First-principles data

| Formula | Space group | Case | Functional | Remark | Surface formation energy [J/m²] |
|---|---|---|---|---|---|
| trigonal InGeGaTe3 | P3m1 | (11-20) slab, film 4.2 angstroms in thickness | PBEsol | - | 0.2 |
| tetragonal AgCd2AlS4 | I-42m | (101) slab | r²SCAN+rVV10 | - | 0.6 |
| monoclinic Ca2GaGeN | P2_1/m | (11-1) slab | r2SCAN | - | 0.8 |
| monoclinic CaBiTaO5 | P2_1 | (001) slab | r2SCAN | - | 0.7 |
| monoclinic YSb3Se6 | P2_1/m | (201) slab | r²SCAN+rVV10 | perhaps lowered by a distortion | 0.3 |
| rhombohedral Fe8Ga | R-3 | (3-1-21) slab | r2SCAN | - | 2.5 |
| orthorhombic ordered Ta0.25Nb0.75C | Cmmm | (201) slab | r2SCAN | - | 1.6 |
| hexagonal Ca3BiN | P6_3/mmc | (21-30) slab | r²SCAN+rVV10 | may be polar | 1.1 |
| cubic perovskite barium tin oxide | - | (210) slab | r²SCAN+rVV10 | - | 1.7 |
| monoclinic TaNbO2N2 | P2_1 | (100) slab | r2SCAN | - | 1.4 |
| tetragonal LiNd2Si2 | P4/mbm | (201) slab | r2SCAN | - | 1.0 |
| cubic LaPd3Se4 | Pm-3n | (221) slab | r2SCAN | - | 0.7 |
| tetragonal LaFe2Ge2 | I4/mmm | (105) slab | r2SCAN | - | 1.2 |
| tetragonal TiRhPtAu | I-4m2 | (100) slab, film 5.9 angstroms in thickness | HSE06 | doubtful: it includes the strain energy of another functional's geometry | 2.2 |
| tetragonal Cu3AsSe4 | I-42m | (112) slab | r2SCAN | - | 0.3 |
| hexagonal HfCuGa | P6_3/mmc | (10-10) slab, top layer CuGa, then 2 Hf | r2SCAN | - | 2.1 |
| NiGaGe | F-43m | (110) surface, no spin | r2SCAN | - | 1.2 |
| trigonal ScZr2N3 | P-3m1 | (10-13) slab | r2SCAN | - | 2.0 |
| tetragonal RuRh8 | I4/mmm | (100) slab, film 8.0 angstroms in thickness | PBEsol | - | 2.9 |
| Cr2Mn3Al | P4/mmm | (110) surface, 7.9 Å film | PBEsol | doubtful | 3.0 |
| tetragonal AgAlSi2As4 | I-4 | (100) slab | r2SCAN | - | 0.7 |
| K2ZnCl4 | Pna21 | (010) surface, ending in K over 2 Cl | r²SCAN+rVV10 | - | 0.2 |
| monoclinic ZrTeSeS | P2_1/m | (001) slab, top layer Te, then Se | r²SCAN+rVV10 | - | 0.2 |
| hexagonal Ca3RhIn3Ge2 | P-62m | (10-10) slab, film 6.3 angstroms in thickness | HSE06 | doubtful: it includes the strain energy of another functional's geometry | 1.0 |